Formula & Space group & Theory & Remark & Result \\
\hline
InGaN2 & #31 & PBEsol+D3 & - & unit cell volume 106.7 Å³; number of formula units Z 2 \\
Mg3CrH8 & #19 & DFT (r2SCAN) & - & unit cell volume (48 atoms) 385.4 Å³; volume per atom 8.030 Å³ \\
Sn4SSeTe2 & #160 & DFT-PBEsol & - & unit cell volume (hexagonal axes) 667.9 Å³; number of atoms in the cell 24; volume per atom 27.83 Å³ \\
Ti2CN & Cm & DFT-PBEsol & - & unit cell volume 230.1 Å³; number of formula units Z 6 \\
Mg3Zn2CdCl6 & #12 & DFT-PBEsol & doubtful: it relaxed to a cell whose proportions differ from the given one's by over 8% & unit cell volume 620.3 Å³; number of formula units Z 2 \\
La2PtAu & #38 & DFT-PBEsol & - & unit cell volume 203.5 Å³; number of atoms in the cell 8 \\
PtAg5 & #65 & DFT (r2SCAN) & - & unit cell volume 202.0 Å³; number of atoms in the cell 12 \\
TiNbMn2Co4 & P4/mmm & DFT (r2SCAN) & - & unit cell volume 103.2 Å³; number of formula units Z 1; volume per atom 12.90 Å³ \\
Ti2WMoS2Se6 & #25 & HSE06+D3(BJ) & - & unit cell volume 228.2 Å³; number of atoms in the cell 12 \\
In3Cr2NiO6 & C2/m & DFT-PBEsol & not the ground state & unit cell volume 295.7 Å³; number of formula units Z 2; volume per atom 12.32 Å³ \\
C18H14N4O2 & P-1 & r2SCAN+rVV10 & - & unit cell volume (38 atoms) 345.8 Å³ \\
TiNbAl6 & #12 & DFT (r2SCAN) & - & unit cell volume (16 atoms) 250.8 Å³ \\
Hf3C2O & #12 & DFT-PBEsol & - & unit cell volume 289.7 Å³; number of formula units Z 4 \\
SnSiC2 & #186 & DFT-PBE & - & unit cell volume 106.8 Å³; number of formula units Z 2 \\
GeSb2Te4 & #166 & HSE06+D3 & - & unit cell volume (hexagonal axes) 607.3 Å³; number of atoms in the cell 21 \\
GdAu2In7 & #139 & DFT (r2SCAN) & - & unit cell volume 482.4 Å³; number of atoms in the cell 20 \\
HfVB2 & Amm2 & rev-vdW-DF2 & - & unit cell volume 87.94 Å³; number of atoms in the cell 8 \\
Nb2WMoSe8 & #44 & rev-vdW-DF2 & - & unit cell volume 509.6 Å³; number of atoms in the cell 24 \\
Al2Ga3Sb3Se3 & Pmm2 & DFT (r2SCAN) & - & unit cell volume 311.4 Å³; number of formula units Z 1; volume per atom 28.31 Å³ \\
RbIrTe2 & #166 & r2SCAN+rVV10 & - & unit cell volume (hexagonal axes) 346.8 Å³; number of formula units Z 3 \\
Sc5ZrPd4 & #123 & DFT (r2SCAN) & - & unit cell volume (10 atoms) 190.3 Å³ \\
CeMoO4Cl & Pc & revPBE+D3 & - & unit cell volume (28 atoms) 434.6 Å³ \\
NaAlSn2O6 & #146 & DFT (r2SCAN) & - & unit cell volume (hexagonal axes) 334.7 Å³; number of atoms in the cell 30 \\
Au2HfAl & #225 & rev-vdW-DF2 & - & unit cell volume (Z = 4) 284.8 Å³ \\